Calculations on Zr$_{2}$TiIr$_{2}$In$_{3}$ [Amm2] with PBEsol yield a conventional cell volume of 302.4 Å³, a number of formula units Z of 2 and a volume per atom of 18.90 Å³.